tetragonal Hf-Zr-Zn compound Hf4ZrZn (space group P4/mmm, no. 123) | DFT (r2SCAN) | formation energy relative to the convex hull 49 meV per atom | E_coh 5.49 eV atom⁻¹ | DOS(EF) 1.10 per eV per atom | γ_band 15.60 mJ/(mol K²) | theoretical density 11.39 g/cm3 | formation energy with SOC -0.062 eV atom⁻¹
orthorhombic Sr2AlGe (strontium aluminum germanide) (space group Amm2, no. 38) | DFT (r2SCAN) | formation energy relative to the convex hull 32 meV per atom | E_coh 3.30 eV atom⁻¹ | DOS(EF) 0.36 per eV per atom | γ_band 3.36 mJ/(mol K²) | theoretical density 3.69 g/cm3
orthorhombic Pd-Cu-Al compound Pd3CuAl (space group Cmcm, no. 63) | DFT (r2SCAN) | formation energy relative to the convex hull 3 meV per atom | E_coh 4.52 eV atom⁻¹ | DOS(EF) 0.27 per eV per atom | γ_band 3.15 mJ/(mol K²) | theoretical density 9.84 g/cm3
monoclinic Pd3Pt2Sb2 (palladium platinum antimonide) (space group C2/m, no. 12) | DFT (r2SCAN) | formation energy relative to the convex hull 60 meV per atom | E_coh 4.44 eV atom⁻¹ | DOS(EF) 0.40 per eV per atom | γ_band 6.65 mJ/(mol K²) | theoretical density 12.77 g/cm3 | formation energy with SOC -0.311 eV atom⁻¹
La3Ta2As2N4 (space group I4/mmm) | DFT (r2SCAN) | formation energy relative to the convex hull 95 meV per atom | E_coh 6.29 eV atom⁻¹ | DOS(EF) 0.13 per eV per atom | γ_band 3.4 mJ/(mol K²) | theoretical density 8.34 g/cm3 | formation energy with SOC -1.512 eV atom⁻¹
monoclinic AuP2 (gold phosphide) (space group C2/c, no. 15) | DFT (r2SCAN) | formation energy relative to the convex hull 56 meV per atom | E_coh 3.48 eV atom⁻¹ | DOS(EF) 0.39 per eV per atom | γ_band 2.73 mJ/(mol K²) | theoretical density 7.69 g/cm3 | formation energy with SOC -0.095 eV atom⁻¹
orthorhombic Nb2Mo4Si5 (niobium molybdenum silicide) (space group Ibam, no. 72) | DFT (r2SCAN) | formation energy relative to the convex hull 23 meV per atom | E_coh 5.84 eV atom⁻¹ | DOS(EF) 0.59 per eV per atom | γ_band 15.4 mJ/(mol K²) | theoretical density 7.35 g/cm3
orthorhombic Y-Co-Zn compound Y4Co3Zn (space group Pmm2, no. 25) | DFT (r2SCAN) | formation energy relative to the convex hull 66 meV per atom | E_coh 4.14 eV atom⁻¹ | DOS(EF) 0.56 per eV per atom | γ_band 10.64 mJ/(mol K²) | theoretical density 5.73 g/cm3
orthorhombic Sr-Mg-Al compound SrMg7Al5 (space group Imm2, no. 44) | DFT (r2SCAN) | formation energy relative to the convex hull 21 meV per atom | E_coh 2.52 eV atom⁻¹ | DOS(EF) 0.37 per eV per atom | γ_band 11.2 mJ/(mol K²) | theoretical density 2.35 g/cm3
orthorhombic Yb-Ag-Al compound YbAg3Al2 (space group Cmmm, no. 65) | DFT (r2SCAN) | formation energy relative to the convex hull 0.0 meV per atom | E_coh 3.25 eV atom⁻¹ | DOS(EF) 0.57 per eV per atom | γ_band 8.04 mJ/(mol K²) | theoretical density 7.93 g/cm3 | formation energy with SOC -0.286 eV atom⁻¹
hexagonal Ca-Pd-Ga compound Ca2PdGa3 (space group P6_3/mmc, no. 194) | DFT (r2SCAN) | formation energy relative to the convex hull 24 meV per atom | E_coh 3.47 eV atom⁻¹ | DOS(EF) 0.39 per eV per atom | γ_band 5.52 mJ/(mol K²) | theoretical density 5.63 g/cm3
hexagonal Ca-Pt-Al compound CaPtAl9 (space group P6_3/mmc, no. 194) | DFT (r2SCAN) | formation energy relative to the convex hull 49 meV per atom | E_coh 4.00 eV atom⁻¹ | DOS(EF) 0.29 per eV per atom | γ_band 7.5 mJ/(mol K²) | theoretical density 3.92 g/cm3 | formation energy with SOC -0.351 eV atom⁻¹
monoclinic AuVI6 (gold vanadium iodide) (space group C2/m, no. 12) | r2SCAN+U+rVV10 | formation energy relative to the convex hull 59 meV per atom | DOS(EF) 0.43 per eV per atom | γ_band 8.16 mJ/(mol K²) | theoretical density 5.92 g/cm3 | formation energy with SOC -0.251 eV atom⁻¹
hexagonal Sc3Zr2Si3 (scandium zirconium silicide) (space group P6_3/mcm, no. 193) | DFT (r2SCAN) | formation energy relative to the convex hull 50 meV per atom | E_coh 5.48 eV atom⁻¹ | DOS(EF) 0.84 per eV per atom | γ_band 15.76 mJ/(mol K²) | theoretical density 4.24 g/cm3
tetragonal Ce-Ru-Zn compound Ce2RuZn4 (space group P4/nmm, no. 129) | DFT (r2SCAN) | formation energy relative to the convex hull 0.0 meV per atom | E_coh 3.30 eV atom⁻¹ | DOS(EF) 0.70 per eV per atom | γ_band 11.48 mJ/(mol K²) | theoretical density 8.10 g/cm3
monoclinic Li2Ti3S6 (lithium titanium sulfide) (space group C2/m, no. 12) | DFT (r2SCAN) | formation energy relative to the convex hull 2 meV per atom | E_coh 4.79 eV atom⁻¹ | DOS(EF) 0.44 per eV per atom | γ_band 11.3 mJ/(mol K²) | theoretical density 3.02 g/cm3